ScZr₂Ni₄Ge₄ in Immm | r²SCAN | Zr quadrupolar coupling constant CQ (absolute value): 19.1 MHz | position of the highest-frequency peak in the zirconium NQR spectrum: 5.25 MHz | principal component of the electric field gradient at the nickel site: -1.33 ×10²¹ V/m² | quadrupole asymmetry parameter for nickel: 0.99 | Ni quadrupolar coupling constant CQ (absolute value): 5.19 MHz | position of the highest-frequency peak in the nickel NQR spectrum: 2.99 MHz